1. tetragonal Ca$_{4}$AuCu (space group I422, tetragonal), +1% equibiaxial strain in (001): SevenNet-0 (machine-learned potential) (remark: without LO-TO splitting) top optical phonon 155 cm⁻¹
2. tetragonal MoAu$_{8}$ (space group I4/mmm, tetragonal): PBEsol lowest optical phonon at the zone centre (negative if imaginary) 51.32 cm⁻¹
3. Mo on top of Ga$_{2}$AsSb(110): r²SCAN interface energy 1.29 J/m²
4. monoclinic CsCOF$_{3}$ (space group P2$_{1}$/c, monoclinic): r²SCAN volume 18.2 Å³ per atom